DFT results

Task: estimate the DFT (r2SCAN) result for hexagonal Li1 Sn3 Tb5 in #193.
Answer: unit cell volume (18 atoms) 482.9 Å³

Task: estimate the OFR2 result for cubic Mn1 Ni6 Sn1 in #225.
Answer: unit cell volume 375.1 Å³ and number of atoms in the cell 32

Task: estimate the DFT (r2SCAN) result for monoclinic Ge1 Li1 Na1 O3 in #12.
Answer: unit cell volume 225.8 Å³ and number of formula units Z 4

Q: What does DFT (r2SCAN) give for orthorhombic Nb2 Si6 Ti1 in #21?
A: The unit cell volume is 258.8 Å³, the number of formula units Z is 2 and the volume per atom is 14.38 Å³.

Task: estimate the HSE06+D3 result for rhombohedral Ga1 N2 Sc1 in #160.
Answer: unit cell volume (hexagonal axes) 137.3 Å³, number of formula units Z 3 and volume per atom 11.44 Å³

Task: estimate the DFT-PBEsol result for K3TeF in Pm-3m.
Answer: unit cell volume 142.0 Å³, number of atoms in the cell 5 and volume per atom 28.40 Å³

Task: estimate the MACE-MPA-0 (machine-learned potential) result for orthorhombic In6 Nb3 Rh4 Sc3 in #38.
Answer: unit cell volume (Z = 2) 606.6 Å³

Q: What does rev-vdW-DF2 give for monoclinic Ag1 Cs1 K1 Sb1 in #11?
A: The unit cell volume is 303.5 Å³ and the number of formula units Z is 2.

Q: What does hybrid DFT (HSE06) give for demicheleite-(I) (BiSI)?
A: The unit cell volume is 397.3 Å³ and the number of atoms in the cell is 12.

Task: estimate the DFT-PBEsol result for monoclinic MoO2 in #14.
Answer: unit cell volume 130.1 Å³, number of formula units Z 4 and volume per atom 10.84 Å³

Task: estimate the r2SCAN+rVV10 result for Mg8Al11Sn8As27 in I-4.
Answer: unit cell volume 2738 Å³ and number of atoms in the cell 108

Q: What does hybrid DFT (HSE06) give for orthorhombic As1 Ca1 P3 Pd2 in #44?
A: The unit cell volume (Z = 2) is 276.6 Å³ and the volume per atom is 19.76 Å³.